Simulation summary

crystal	symmetry	case	method	result	experiment
film of cubic NaCl(100) on orthorhombic BaSiO3(001)	-	-	r2SCAN+rVV10	W_sep 0.385 J m⁻²; smallest cross-interface atomic separation 2.30 Å; interface dipole Δ 0.483 eV	-
F4 Ni1 Sn1	P-1	-	r2SCAN+U	bulk modulus K 38 GPa	-
Li3Ce2US6	C2/m	-	r²SCAN	electron effective mass m* 0.67 m₀	-
Mn1 Sb1 Se1	P2_1/c	-	r²SCAN	theoretical E_g (insulating spin channel) 0.67 eV	-
Ag1 B3 O5	Pna2_1	-	HSE06	V/N 11 Å3/atom	-
pyrophanite (MnTiO3)	R-3	gap: HSE06, wavelength: 589, thickness: 500	an independent-particle absorption spectrum (r2SCAN+U, shifted to HSE06's gap)	theoretical energy of the absorption threshold above the fundamental gap 0.06 eV; index of refraction at 589 nm 2.35; birefringence Δn at 589 nm 0.125	refractive index 2.441 (pyrophanite, at 671 nm, in the basal plane), size of the birefringence 0.27 (pyrophanite, at 589 nm)
Bi1 Co1 F6	P-1	-	r2SCAN+U	C24 15.9 GPa; C25 -10.4 GPa; C26 -1.8 GPa; C34 0.2 GPa; C35 -1.1 GPa; C36 -0.1 GPa	-
Cr1 Fe4 Pd1	F-43m	-	r²SCAN	real part of the dielectric function at 633 nm -2.3; imaginary part of the relative permittivity at 633 nm 22	-